DFT results

* Mn6GePo4 (I4/mmm), transition: Néel: HSE06 fit to orders, Monte Carlo Néel temperature T_N from a fit to HSE06 energies of magnetic orderings 359 K
* SrYCuFeO5 (P4mm), couplings: orders-hse06, transition: Néel, kelvin: 300: HSE06 fit to orders, Monte Carlo (remark: classical, and 686 K with the quantum factor) Néel temperature T_N from a fit to HSE06 energies of magnetic orderings 311 K